* Al₂WO₆ (P321): hybrid DFT (HSE06) calculated E_g 4.05 eV
* Mg₆PdGa (I4/mmm): DFT (r2SCAN) Pd 4d electron count per atom (filled states) 9.6, barycentre of the filled part of the Pd 4d band referenced to the Fermi energy -3.30 eV, Ga 4s electron count per atom (filled states) 1.7, barycentre of the filled part of the Ga 4s band referenced to the Fermi energy -6.42 eV, Ga 4p electron count per atom (filled states) 3.5, barycentre of the filled part of the Ga 4p band referenced to the Fermi energy -2.90 eV
* Ga₂B (C2/m): DFT (r2SCAN) cell volume per atom 15.9 A^3/atom
* Li₃PO₄(100)/BaZnO₂(0001) interface: r2SCAN+rVV10 ideal work of separation (W_sep) 1.37 J m⁻², shortest film–substrate distance 1.95 Å, interface dipole potential step ΔV 0.11 eV